r2SCAN run on TaNb2B2 (P4/mbm) finished: elastic modulus c11 = 528 GPa, elastic modulus c12 = 111 GPa, elastic modulus c13 = 138 GPa, elastic modulus c33 = 464 GPa, elastic modulus c44 = 198 GPa, elastic modulus c66 = 162 GPa